| Crystal | Space group | Theory | Result |
|---|---|---|---|
| AsCdScSe | R3m | PBEsol | unit cell volume (hexagonal axes, 12 atoms) 333.8 Å³; volume per atom 27.81 Å³ |
| F6GaNOZn | P3 | HSE06+D3 | unit-cell volume 136.5 Å³; number of formula units Z 1 |
| cubic I6K2Pt | - | TPSS | cell volume (36 atoms) 1489 Å³ |
| Co3Fe3Pt | I4mm | r²SCAN | volume of the conventional unit cell 169.2 Å³; number of atoms in the cell 14; volume per atom 12.09 Å³ |
| rocksalt CZr | - | PBE | volume of the unit cell (Z = 4) 103.8 Å³; volume per atom 12.98 Å³ |
| Al2Ca4Dy2NiO11 | Immm | r²SCAN | unit cell volume (Z = 2) 461.6 Å³ |
| Ge3Si3N8 | R-3m | PBEsol | conventional cell volume (hexagonal axes, 42 atoms) 383.0 Å³ |
| AlCuSm2 | P4/mmm | PET-OMat-S (machine-learned potential) | volume of the unit cell 94.23 Å³; number of atoms in the cell 4; volume per atom 23.56 Å³ |